Simulation summary

According to r2SCAN meta-GGA, BaPd3AsP (Cmcm, no. 63) has a N_5d(EF) of Ba in states/(eV·Ba atom) of 0.36, a N_4d(EF) of Pd in states/(eV·Pd atom) of 0.27, a N_4s(EF) of As in states/(eV·As atom) of 0.098, a N_4p(EF) of As in states/(eV·As atom) of 0.35 and a N_3p(EF) of P in states/(eV·P atom) of 0.60. According to r2SCAN meta-GGA, KIrO3 (Pn-3) has a N_5d(EF) of Ir in states/(eV·Ir atom) of 0.74 and a N_2p(EF) of O in states/(eV·O atom) of 0.23. According to r2SCAN meta-GGA, Sc3MgIr4 (R-3m, no. 166) has a N_3d(EF) of Sc in states/(eV·Sc atom) of 0.37 and a N_5d(EF) of Ir in states/(eV·Ir atom) of 0.20. According to r2SCAN meta-GGA, cobalt digermanide (CoGe2) (Fm-3m, no. 225) has a N_3d(EF) of Co in states/(eV·Co atom) of 0.64, a N_4s(EF) of Ge in states/(eV·Ge atom) of 0.037 and a N_4p(EF) of Ge in states/(eV·Ge atom) of 0.24. According to r²SCAN+rVV10, Sr2ThHfP4 (P2/m, no. 10) has a N_4d(EF) of Sr in states/(eV·Sr atom) of 0.005, a N_6d(EF) of Th in states/(eV·Th atom) of 0.006, a N_5f(EF) of Th in states/(eV·Th atom) of 0.007, a N_5d(EF) of Hf in states/(eV·Hf atom) of 0.007 and a N_3p(EF) of P in states/(eV·P atom) of 0.008. According to r2SCAN meta-GGA, Zr3V2Ga6 (Pmmn, no. 59) has a N_4d(EF) of Zr in states/(eV·Zr atom) of 0.61, a N_3d(EF) of V in states/(eV·V atom) of 0.68, a N_4s(EF) of Ga in states/(eV·Ga atom) of 0.014 and a N_4p(EF) of Ga in states/(eV·Ga atom) of 0.16. At the r²SCAN+rVV10 level, TaTe3 (Cmcm) shows a N_5d(EF) of Ta in states/(eV·Ta atom) of 0.51, a N_5s(EF) of Te in states/(eV·Te atom) of 0.019 and a N_5p(EF) of Te in states/(eV·Te atom) of 0.37. At the r2SCAN meta-GGA level, Y6Mg2ON (Fm-3m, no. 225) shows a N_4d(EF) of Y in states/(eV·Y atom) of 0.62, a N_2p(EF) of O in states/(eV·O atom) of 0.011 and a N_2p(EF) of N in states/(eV·N atom) of 0.019. At the r2SCAN meta-GGA level, BaAgCd2 (Cmcm, no. 63) shows a N_5d(EF) of Ba in states/(eV·Ba atom) of 0.73, a N_4d(EF) of Ag in states/(eV·Ag atom) of 0.026 and a N_4d(EF) of Cd in states/(eV·Cd atom) of 0.004. According to r2SCAN meta-GGA, MnPd6Pt2 (C2/m, no. 12) has a N_3d(EF) of Mn in states/(eV·Mn atom) of 0.27, a N_4d(EF) of Pd in states/(eV·Pd atom) of 1.38 and a N_5d(EF) of Pt in states/(eV·Pt atom) of 1.61. According to r2SCAN meta-GGA, MgAg2Zn2Ga2 (C2/m) has a N_4d(EF) of Ag in states/(eV·Ag atom) of 0.051, a N_3d(EF) of Zn in states/(eV·Zn atom) of 0.005, a N_4s(EF) of Ga in states/(eV·Ga atom) of 0.091 and a N_4p(EF) of Ga in states/(eV·Ga atom) of 0.39. At the r2SCAN meta-GGA level, Sc4Ir2PdGa (R-3m, no. 166) shows a N_3d(EF) of Sc in states/(eV·Sc atom) of 0.42, a N_5d(EF) of Ir in states/(eV·Ir atom) of 0.43, a N_4d(EF) of Pd in states/(eV·Pd atom) of 0.39, a N_4s(EF) of Ga in states/(eV·Ga atom) of 0.086 and a N_4p(EF) of Ga in states/(eV·Ga atom) of 0.45.